DFT-r2SCAN predicts that RhK2Cs2O4 (C2/m, monoclinic) (remark: the crystal is unstable) has an energy to give off O2 of 4.74 eV per molecule.
DFT-r2SCAN gives BaPbO3 (Imma) an energy to give off O2 of 2.23 eV per molecule and a mass that the first step gives off as O2 of 1.4 %.
DFT-r2SCAN gives PbLi2Na2O4 (Cmcm, orthorhombic) (remark: the crystal is unstable) an energy to give off O2 of 1.77 eV per molecule.